Calculated properties

ErNaCl4 in P2/c was studied in PBEsol+SOC, where its net magnetic moment equals 0.5 μB per atom.
Within MACE-MPA-0+D3(BJ) (machine-learned potential), PtHfSSe3 in Pm (remark: without LO-TO splitting) is found to have a highest zone-center phonon frequency of 338 cm⁻¹.
Within r2SCAN meta-GGA, RaCl2·H2O in Pnma is found to have a theoretical least direct gap with spin-orbit coupling of 5.53 eV.
Within r2SCAN meta-GGA, La2NiAu3Ga4 in P-4m2 is found to have an interband ε2 (0.5 eV) of 91, an interband ε2 (0.75 eV) of 43, an interband ε2 (1 eV) of 31, an interband ε2 (1.25 eV) of 21, an interband ε2 (1.5 eV) of 19 and an interband ε2 (2 eV) of 18.
Within r2SCAN+SOC, Na2KAt3 in I4/mmm is found to have a valence spin splitting of 0.00 meV, a valence spin splitting coefficient α of 0.00 eV Å, a conduction spin splitting of 0.00 meV and a conduction spin splitting coefficient α of 0.00 eV Å.
Within r2SCAN meta-GGA, cubic ThP2O7 is found to have a nearest neighbours (P–O) of 1.52 Å and a nearest neighbours (Th–O) of 2.30 Å.
Within r2SCAN+rVV10, NaSmTe2 in R-3m is found to have a mean Bader charge (Na) of 0.86 e, a mean Bader charge (Sm) of 1.77 e and a mean Bader charge (Te) of -1.31 e.
Sr2Nb2O7 in C2/m was studied in r2SCAN meta-GGA, where its field gradient Vzz (Sr) equals 3.40 ×10²¹ V/m², its field gradient's asymmetry (Sr) equals 0.28, its quadrupole coupling size (Sr) equals 25.1 MHz, its highest NQR line (Sr) equals 4.15 MHz, its field gradient Vzz (Nb) equals 9.37 ×10²¹ V/m² and its field gradient's asymmetry (Nb) equals 0.20.
Within r2SCAN meta-GGA, Si substituting for Sn (site 1 of 2) in YRu4Sn6 in I-42m (1 in 18) is found to have a density of states within about 0.4 eV of the Fermi level of 0.532 states/eV per atom.
Within sX-LDA, YLaO3 in P3m1 (biaxial ε_∥ = -1.5%, (0001) plane) is found to have a theoretical band gap of 5.4 eV.
Mo3S4 on AlN(0001) was studied in r2SCAN with HSE06 band edges (remark: this method failed its lab check), where its electron barrier equals 2.50 eV and its hole barrier equals 3.11 eV.
Within Boltzmann equation in PET-MAD, on a structure that the potential relaxed and DFT didn't, Cs4MgBi2 in Pbca (temperature: 300) is found to have a mean lattice thermal conductivity at 300 K by the Boltzmann equation in a learned potential of 0.24 W/(m K), a lattice thermal conductivity in its best direction at 300 K by the Boltzmann equation in a learned potential of 0.26 W/(m K), a lattice thermal conductivity in its worst direction at 300 K by the Boltzmann equation in a learned potential of 0.21 W/(m K), a ratio of the best direction's lattice thermal conductivity to the worst's at 300 K by the Boltzmann equation in a learned potential of 1.25, a mean lattice thermal conductivity with one isotope of each element at 300 K by the Boltzmann equation in a learned potential of 0.24 W/(m K) and a mean width of the phonons, as a share of their frequency, at 300 K by the Boltzmann equation in a learned potential of 7.16 %.
AuBi3Se2 in P-3m1 was studied in r2SCAN+rVV10, where its unscreened plasma energy of free electrons equals 3.17 eV, its least unscreened plasma energy over polarisations equals 1.50 eV, its lowest plasmon equals 7.69 eV, its plasmonic quality −ε1/ε2 at 633 nm equals 0.29, its sunlight absorbed by an opaque piece equals 32 % and its daylight through a 10 nm film equals 13 %.
An In-on-Ca antisite (InCa) in InCaF5 in C2/c was studied in HSE06 hybrid DFT, where its transition level above valence band (+1/-1) equals 5.79 eV and its transition level below conduction band (+1/-1) equals 1.58 eV.
PdS2Cl6 in P-1 (under 1 GPa pressure) was studied in HSE06+D3, where its volume equals 25 Å³ per atom.
AlCu3Se4 in I-42m was studied in HSE06 hybrid DFT, where its theoretical band gap equals 0.0 eV.
Within r2SCAN meta-GGA, Al4IrRh2La in R-3m is found to have a mean Bader charge (La) of 1.35 e, a mean Bader charge (Rh) of -2.40 e, a mean Bader charge (Ir) of -2.92 e and a mean Bader charge (Al) of 1.59 e.
C5H5CuIN3O in C2/c was studied in r2SCAN+rVV10, where its electrons per atom (filled shells, N 2p) equals 3.5, its band centre from the valence band top (filled shells, N 2p) equals -6.47 eV, its electrons per atom (filled shells, H 1s) equals 0.6, its band centre from the valence band top (filled shells, H 1s) equals -8.30 eV, its electrons per atom (filled shells, I 5p) equals 5.5 and its band centre from the valence band top (filled shells, I 5p) equals -3.14 eV.
Neutral interstitial Pd (Pd(i)) in GaPd2La5 in Fmmm (vs. pure elements, 32 atoms/cell) was studied in HSE06 hybrid DFT (remark: doubtful: it includes the strain energy of another functional's geometry), where its formation energy equals -1.1 eV.
Within r2SCAN meta-GGA, Sc2YS3 in Immm is found to have a field gradient Vzz (Y) of -2.71 ×10²¹ V/m², a field gradient's asymmetry (Y) of 0.22, a field gradient Vzz (Sc) of 0.76 ×10²¹ V/m², a field gradient's asymmetry (Sc) of 0.08, a quadrupole coupling size (Sc) of 4.02 MHz and a highest NQR line (Sc) of 0.860 MHz.
Within r2SCAN meta-GGA, Tl6OsF12 in P-1 is found to have a magnetisation of 0.063 T.
Within r2SCAN meta-GGA, Mg2ZnWN4 in I-42m is found to have an elastic constant (C11) of 196 GPa, an elastic constant (C12) of 112 GPa, an elastic constant (C13) of 113 GPa, an elastic constant (C33) of 207 GPa, an elastic constant (C44) of 86.0 GPa and an elastic constant (C66) of 91.0 GPa.
Within MACE-MPA-0 (machine-learned potential), Al6Ga2Ir in P-62m is found to have a bulk modulus of 95 GPa.
Within r2SCAN+SOC, C5H5NO3SZn in P21/c is found to have a valence spin splitting of 0.00 meV, a valence spin splitting coefficient α of 0.00 eV Å, a conduction spin splitting of 0.00 meV and a conduction spin splitting coefficient α of 0.00 eV Å.